Simulation summary

NiAsF (P2_1) was studied in DFT-r2SCAN, where its stiffness matrix element C11 equals 152 GPa, its stiffness matrix element C12 equals 80.4 GPa, its stiffness matrix element C13 equals 64.3 GPa, its stiffness matrix element C22 equals 122 GPa, its stiffness matrix element C23 equals 78.7 GPa and its stiffness matrix element C33 equals 150 GPa.

calciborite (calcium metaborate) was studied in DFT-r2SCAN, where its stiffness matrix element C11 equals 235 GPa, its stiffness matrix element C12 equals 102 GPa, its stiffness matrix element C13 equals 72.9 GPa, its stiffness matrix element C22 equals 132 GPa, its stiffness matrix element C23 equals 47.1 GPa and its stiffness matrix element C33 equals 338 GPa.